Simulation summary

When HfIr3(100)/YN(100) is calculated with r2SCAN+rVV10 (remark: this method failed a lab check: work of separation), the work of separation is 2.41 J/m². When Li(100)/SrSn(010) is calculated with r2SCAN+rVV10, the work of separation is 0.662 J/m², the shortest distance across is 2.81 Å and the contact potential is 0.919 eV. We ran r2SCAN+rVV10 on InN(0001)A/Hf2N2S(0001) and found that its work of separation is 1.79 J/m² and its shortest distance across is 1.87 Å. When Fm-3m Au(110) on I4/mmm Sm2O2Te(102), fit 3 is calculated with r2SCAN+rVV10 (remark: this method failed a lab check: work of separation), the work of separation is 1.24 J/m². We ran r2SCAN+rVV10 on CoAl(110) on a zinc blende-type BN(110) substrate (remark: this method failed its lab check) and found that its work of separation is 2.15 J/m², its work of adhesion (at most twice the metal's surface energy) is 2.15 J/m² and its contact angle is 101 degrees. We ran r2SCAN+rVV10 on Ir(001) on a Hf-terminated SrHfO3(010) substrate (remark: this method failed a lab check: a work of adhesion's change between two substrates) and found that its work of separation is 1.83 J/m², its work of adhesion (at most twice the metal's surface energy) is 1.83 J/m² and its contact angle is 119 degrees. When Cu(111) on a La2SiO5(100) substrate is calculated with r2SCAN+rVV10 (remark: this method failed a lab check: a work of adhesion's change between two substrates), the work of separation is 0.910 J/m², the work of adhesion (at most twice the metal's surface energy) is 0.907 J/m² and the contact angle is 121 degrees. We ran r2SCAN+rVV10 on tetragonal BaTiO3(100)/Sr3V2O8(0001) and found that its work of separation is 1.20 J/m², its shortest distance across is 1.97 Å and its interface dipole is 2.60 eV. We ran r2SCAN+rVV10 on tetragonal PbTiO3(100)/KrF2(101) and found that its work of separation is 0.99 J/m², its shortest distance across is 1.78 Å and its interface dipole is -2.41 eV. We ran r2SCAN+rVV10 on I-4 Cu2ZnSnS4(100) on Cmcm Ta3N5(110) and found that its work of separation is 0.774 J/m², its shortest distance across is 1.72 Å and its interface dipole is 0.667 eV. We ran r2SCAN+rVV10 on Ag(110)/FeRh(110) and found that its work of separation is 2.62 J/m², its shortest distance across is 2.61 Å and its contact potential is -0.750 eV. We ran r2SCAN+rVV10 on Au(111) on a SnO2(110) substrate (remark: this method failed a lab check: a work of adhesion's change between two substrates) and found that its work of separation is 1.07 J/m², its work of adhesion (at most twice the metal's surface energy) is 1.07 J/m² and its contact angle is 97 degrees.